Formula  Symmetry  System  experiment  Functional  Remark  Result
Sr2PtCoSi2  P-4m2  -  -  DFT-r2SCAN  -  average volume per atom 24 Å^3/atom
NaCeON  R-3m  -  -  r²SCAN shifted to the HSE06 gap  -  RI (long-wavelength limit) 2.53; ion-clamped dielectric constant 6.41; refractive index n (λ = 589 nm) 2.93; long-wavelength Δn 0.194; refractive-index anisotropy at 589 nm 0.244; photon energy hν at the 1 per micron onset of direct absorption 2.34 eV
ZrCo2P2  P-3m1  at 1.5 GPa  -  DFT-HSE06  -  lowest ω_opt(Γ) (< 0 if imaginary) 184.5 cm⁻¹
HfCoIn  P-62m  -  -  DFT-r2SCAN  -  shortest Co–In bond length 2.58 angstrom; shortest Hf–Co bond length 2.80 angstrom
CdZnGe2P4  I-4  holes  -  HSE06 + SOC  -  thermopower at 600 K for a doping level of 1e+18 cm⁻³ 622 μV K⁻¹; thermopower at 600 K for a doping level of 1e+19 cm⁻³ 425 μV K⁻¹; thermopower at 600 K for a doping level of 1e+20 cm⁻³ 239 μV K⁻¹; thermopower at 600 K for a doping level of 1e+21 cm⁻³ 92 μV K⁻¹
Lu3MgCu4Sn4  P-43m  -  -  DFT-r2SCAN  -  calculated band gap 0.0 eV
NiWSe4  P2/c  -  -  BEEF-vdW  -  average volume per atom 20 Å^3/atom
W2N  P63/mmc  neutral Xe interstitial, 24-atom cell, W-rich  -  r²SCAN+SOC  doubtful: it includes the strain energy of another functional's geometry  formation enthalpy 18.4 eV
monoclinic NbTe2  C2/m  -  -  r²SCAN+rVV10  -  color coordinate L* 70; CIELAB a* (+ red, − green) 1; colour coordinate b* 1; metric chroma C*_ab 1
YNiIrGe2  I-4m2  -  -  DFT-HSE06  -  max. abs. magnetic moment per Ni atom (within atomic spheres) 0.70 μB; max. abs. magnetic moment per Ir atom (within atomic spheres) 0.14 μB
wurtz-stannite Cu2CdSiS4  -  +0.75% uniaxial strain parallel to [010]  unstrained Cu2CdSiS4 (orthorhombic, Pmn21): band gap = 2.45 eV  DFT-HSE06  -  calculated lowest direct bandgap 2.351 eV
V6MnFe  I4/mmm  -  -  DFT-r2SCAN  -  largest sphere-integrated spin magnetic moment 2.19 μB
TiGa3/Cd2SeTe (110) interface  -  -  -  DFT-r2SCAN  -  interface energy E_int 0.96 J m-2
NbGa2  I41/amd  -  -  DFT-r2SCAN  -  wavelength at the reflectance minimum 450 nm; minimum reflectance of the dip 41 %
C8H10ClN3O  P-1  -  -  r²SCAN+rVV10  -  elastic shear modulus 4.3 GPa; Young's modulus E 11.8 GPa; Poisson's coefficient ν 0.36; density 1.47 g/cm^3; bulk modulus B 13.4 GPa; universal anisotropy index A^U 6.8
Al4N2PAs  Pmm2  -  -  DFT-HSE06  -  D(E) averaged from about 0.2 eV below to about 0.2 eV above E_F 0.074 states/eV per atom